Simulation summary

LiSr₂CuP₂ (lithium strontium copper phosphide) in Pmmn by HSE06 => calculated smallest direct band-gap energy Eg,dir 1.35 eV
Li₂SiTeO₆ in Pnn2 by r2SCAN => calculated smallest direct band-gap energy Eg,dir 3.64 eV
pseudobrookite TiSc₂O₅ by r2SCAN => calculated smallest direct band-gap energy Eg,dir 3.73 eV
RbCuHf₂Te₅ (rubidium copper hafnium telluride) in Cmcm by r2SCAN => calculated smallest direct band-gap energy Eg,dir 0.13 eV